La2Mg6In3 (P-62m) by r²SCAN → cell volume per atom 26.9 Å^3/atom
La6ZnSi2 (Immm, #71) by r²SCAN → shear modulus μ 21.6 GPa, Young modulus 54.4 GPa, ν 0.26, D_calc 5.80 g/cm3, K 37.1 GPa
AuOF (R-3), Cl on F's site by r²SCAN with HSE06 band edges → number of unpaired electrons in the +1 charge state 1, number of unpaired electrons in the 0 charge state 0.00
YCo2As2 (I4/mmm, #139) by r²SCAN → shear modulus μ 71.9 GPa, Young modulus 182 GPa, ν 0.27, D_calc 7.55 g/cm3, K 131 GPa, universal anisotropy factor AU 0.13
Ta2Nb2Mn (I4/mmm, #139) by r²SCAN → elastic modulus c11 331 GPa, elastic modulus c12 156 GPa, elastic modulus c13 140 GPa, elastic modulus c33 300 GPa, elastic modulus c44 64.8 GPa, elastic modulus c66 54.7 GPa
AgAuIn2O4 (P-6m2), Ag on Au's site, in equilibrium with the phases into which the crystal would decompose by r²SCAN with HSE06 band edges (remark: Its formation energy is below zero at every Fermi level, so either the crystal takes up this defect in bulk, or a competing phase that would limit it isn't listed) → defect formation energy of the +1 charge state for EF at the valence band edge 0.12 eV, defect formation energy of the 0 charge state for EF at the valence band edge -0.31 eV
BaAl2S4 (barium thioaluminate) (Ama2, #40) by r²SCAN → frequency of the lowest Γ-point optical mode (negative values denote imaginary frequencies) -50.64 cm-1, mean high-frequency relative permittivity 4.139, directionally averaged long-wavelength refractive index 2.034
chalcopyrite AgInS2 (I-42d), S on In's site, in the growth that favours it most by r²SCAN with HSE06 band edges → defect formation energy of the +2 charge state for EF at the valence band edge 2.26 eV, defect formation energy of the +1 charge state for EF at the valence band edge 1.78 eV, defect formation energy of the 0 charge state for EF at the valence band edge 2.31 eV, defect formation energy of the -1 charge state for EF at the valence band edge 3.21 eV